Sb37Se32Ge31 glass by r2SCAN+rVV10 (remark: a learned potential made the glass) → vibrational entropy at 300 K 5.12 k_B per atom, zero-point energy 23.9 meV/atom
Hf0.59Zr0.41O2 glass by r2SCAN+rVV10 (remark: a learned potential made the glass) → vibrational entropy at 300 K 2.36 k_B per atom, zero-point energy 67.9 meV/atom
As28Ge28Te23Se21 glass by r2SCAN+rVV10 (remark: a learned potential made the glass) → vibrational entropy at 300 K 4.98 k_B per atom, zero-point energy 25.7 meV/atom
ZrO2-Al2O3-Ta2O5 glass (24.8 mol% Al2O3 and 21.2 mol% Ta2O5, balance ZrO2) by r2SCAN+rVV10 (remark: a learned potential made the glass) → vibrational entropy at 300 K 2.10 k_B per atom, zero-point energy 76.5 meV/atom
Si0.23C0.59N0.18 glass (density 2.581 g/cm³) by r2SCAN+rVV10 (remark: a learned potential made the glass) → vibrational entropy at 300 K 0.978 k_B per atom, zero-point energy 132 meV/atom
C0.91H0.09 glass (density 3.464 g/cm³) by r2SCAN+rVV10 (remark: a learned potential made the glass; the glass is under strong stress) → vibrational entropy at 300 K 0.314 k_B per atom, zero-point energy 201 meV/atom
amorphous Si93Zr7 oxynitride with 87% N by r2SCAN+rVV10 (remark: a learned potential made the glass) → vibrational entropy at 300 K 1.29 k_B per atom, zero-point energy 108 meV/atom
Ta2O5-SiO2-TiO2-Ga2O3 glass (20.6 mol% SiO2, 20.6 mol% TiO2 and 4.8 mol% Ga2O3, balance Ta2O5) by r2SCAN+rVV10 (remark: a learned potential made the glass) → vibrational entropy at 300 K 2.32 k_B per atom, zero-point energy 76.0 meV/atom
Ge46Se31S12As11 glass by r2SCAN+rVV10 (remark: a learned potential made the glass) → vibrational entropy at 300 K 4.49 k_B per atom, zero-point energy 29.8 meV/atom
amorphous Hf75Si25 oxynitride with 16% N by r2SCAN+rVV10 (remark: a learned potential made the glass) → vibrational entropy at 300 K 2.27 k_B per atom, zero-point energy 76.8 meV/atom
amorphous Ge45Sb18Se37 by r2SCAN+rVV10 (remark: a learned potential made the glass) → vibrational entropy at 300 K 4.87 k_B per atom, zero-point energy 25.9 meV/atom
Cu56Y21Si15Al8 glass by r2SCAN (remark: a learned potential made the glass) → vibrational entropy at 300 K 4.10 k_B per atom, zero-point energy 31.9 meV/atom
amorphous Ge30Sb16Te48Se6 by r2SCAN+rVV10 (remark: a learned potential made the glass) → vibrational entropy at 300 K 5.64 k_B per atom, zero-point energy 19.9 meV/atom
Fe48Co22Si19B11 glass by r2SCAN (remark: a learned potential made the glass) → vibrational entropy at 300 K 3.01 k_B per atom, zero-point energy 48.0 meV/atom
Ta2O5-Y2O3-HfO2 glass (27.9 mol% Y2O3 and 19.8 mol% HfO2, balance Ta2O5) by r2SCAN+rVV10 (remark: a learned potential made the glass) → vibrational entropy at 300 K 2.48 k_B per atom, zero-point energy 68.5 meV/atom
amorphous Sn62Ge16In11Zn11 oxide by r2SCAN+rVV10 (remark: a learned potential made the glass) → vibrational entropy at 300 K 2.39 k_B per atom, zero-point energy 69.0 meV/atom
B0.5Si0.5OxNy glass (N/(N+O) = 0.3) by r2SCAN+rVV10 (remark: a learned potential made the glass; the cells have voids) → vibrational entropy at 300 K 1.41 k_B per atom, zero-point energy 120 meV/atom
Mg40B21Ti21Zr18 glass by r2SCAN (remark: a learned potential made the glass; the alloy has partly unmixed) → vibrational entropy at 300 K 3.22 k_B per atom, zero-point energy 47.5 meV/atom
amorphous Al30Si30Mg26P14 oxide by r2SCAN+rVV10 (remark: a learned potential made the glass) → vibrational entropy at 300 K 1.73 k_B per atom, zero-point energy 95.2 meV/atom
Se78As16Te6 glass by r2SCAN+rVV10 (remark: a learned potential made the glass) → vibrational entropy at 300 K 5.34 k_B per atom, zero-point energy 24.2 meV/atom
Se72Ge19S9 glass by r2SCAN+rVV10 (remark: a learned potential made the glass) → vibrational entropy at 300 K 4.90 k_B per atom, zero-point energy 28.9 meV/atom
C0.63Si0.16H0.14N0.07 glass (density 2.438 g/cm³) by r2SCAN+rVV10 (remark: a learned potential made the glass) → vibrational entropy at 300 K 0.856 k_B per atom, zero-point energy 163 meV/atom
amorphous Fe80B12Ge8 by r2SCAN (remark: a learned potential made the glass) → vibrational entropy at 300 K 3.25 k_B per atom, zero-point energy 43.8 meV/atom
amorphous Ti42Te58 oxide by r2SCAN+rVV10 (remark: a learned potential made the glass) → vibrational entropy at 300 K 2.55 k_B per atom, zero-point energy 67.1 meV/atom
Zn0.38Sn0.37In0.25O1.495 glass by r2SCAN+rVV10 (remark: a learned potential made the glass) → vibrational entropy at 300 K 2.60 k_B per atom, zero-point energy 62.8 meV/atom
amorphous Sb14Sn10Te76 by r2SCAN+rVV10 (remark: a learned potential made the glass) → vibrational entropy at 300 K 6.21 k_B per atom, zero-point energy 16.0 meV/atom
amorphous Ni59Co26Hf15 by r2SCAN (remark: a learned potential made the glass; some cells are partly ordered) → vibrational entropy at 300 K 3.86 k_B per atom, zero-point energy 33.6 meV/atom
C0.93H0.07 glass (density 2.508 g/cm³) by r2SCAN+rVV10 (remark: a learned potential made the glass) → vibrational entropy at 300 K 0.585 k_B per atom, zero-point energy 175 meV/atom
ZnO-SiO2-WO3 glass (20 mol% SiO2 and 20 mol% WO3, balance ZnO) by r2SCAN+rVV10 (remark: a learned potential made the glass) → vibrational entropy at 300 K 2.54 k_B per atom, zero-point energy 73.8 meV/atom
Co76P17Zr7 glass by r2SCAN (remark: a learned potential made the glass) → vibrational entropy at 300 K 3.43 k_B per atom, zero-point energy 39.4 meV/atom
Al0.45Si0.3Y0.25OxNy glass (N/(N+O) = 0.12) by r2SCAN+rVV10 (remark: a learned potential made the glass) → vibrational entropy at 300 K 1.82 k_B per atom, zero-point energy 88.6 meV/atom
Ge45Se28Sb17Te10 glass by r2SCAN+rVV10 (remark: a learned potential made the glass) → vibrational entropy at 300 K 4.99 k_B per atom, zero-point energy 24.8 meV/atom